{"compound": "CuCdAlS3", "space_group": "No. 20", "method": "HSE06", "calculated smallest direct band-gap energy E_g,dir [eV]": 2.42}
{"compound": "SrAu2F8", "space_group": "No. 97", "method": "r²SCAN", "remark": "without LO-TO splitting", "top zone-centre optical mode [cm^-1]": 582}
{"compound": "SbB7O12", "space_group": "No. 1", "method": "r²SCAN", "magnetic moment per atom [μB/atom]": 0.0}
{"compound": "K2NaBP2", "space_group": "C2/m", "method": "r2SCAN+rVV10", "occupation n_3p per K atom": 6.0, "DOS-weighted average of E − E_VBM over occupied K 3p states [eV]": -14.23, "occupation n_2p per B atom": 2.5, "occupation n_3p per P atom": 4.2, "DOS-weighted average of E − E_VBM over occupied P 3p states [eV]": -1.83}
{"compound": "Cd4ZnSe5", "space_group": "R3m", "system": "Se on Zn's site, in the growth that favours it most", "method": "r2SCAN+rVV10 with HSE06 band edges", "defect formation energy E^f for a mid-gap Fermi level [eV]": 0.97}
{"compound": "beryllium selenide (110) (F-43m)/barium orthotitanate (010) (P21/c) stack, lattice match 2", "method": "r2SCAN+rVV10", "separation work [J/m^2]": 0.494, "minimum interfacial distance [Å]": 1.49, "interfacial dipole energy [eV]": 1.43}
{"compound": "ordered PtSe1.5Te0.5", "space_group": "No. 156", "system": "P = 2 GPa", "method": "HSE06+D3(BJ)", "volume [Å³/atom]": 19}
{"compound": "RbInPo2", "space_group": "I4/mcm", "method": "r2SCAN shifted to the HSE06 gap + SOC", "calculated absorption onset energy minus bandgap [eV]": 0.55, "direct absorption edge (α = 10 μm⁻¹) [eV]": 1.75, "direct absorption coefficient at 589 nm [per μm]": 29, "ideal PCE at 0.5 μm absorber thickness (direct transitions only) [%]": 15.8}
{"compound": "Sc2FeAgC", "space_group": "No. 123", "method": "r²SCAN", "zz component of the Ag electric-field-gradient tensor in its principal axis system [×10²¹ V/m²]": 0.65, "Ag-site field-gradient asymmetry parameter": 0.00, "zz component of the C electric-field-gradient tensor in its principal axis system [×10²¹ V/m²]": -1.66, "C-site field-gradient asymmetry parameter": 0.00}
{"compound": "CaAg2Au8", "space_group": "No. 12", "method": "r²SCAN", "volume [Å³/atom]": 18}
{"compound": "SrPd2AsP", "space_group": "No. 107", "method": "r²SCAN", "ω_p [eV]": 4.86, "v_F,rms [×10⁵ m/s]": 6.78, "product of electrical resistivity ρ and carrier mean free path λ [×10⁻¹⁶ Ω m²]": 14.3, "minimum plasma frequency [eV]": 4.37, "maximum Drude plasma frequency [eV]": 5.72, "ρλ along the most favorable axis [×10⁻¹⁶ Ω m²]": 10.9}
{"compound": "CuNb2Te4", "space_group": "No. 6", "method": "r²SCAN", "interband imaginary permittivity ε″ at 0.5 eV": 26, "interband imaginary permittivity ε″ at 0.75 eV": 21, "interband imaginary permittivity ε″ at 1 eV": 19, "interband imaginary permittivity ε″ at 1.25 eV": 10, "interband imaginary permittivity ε″ at 1.5 eV": 7.6, "interband imaginary permittivity ε″ at 2 eV": 8.1}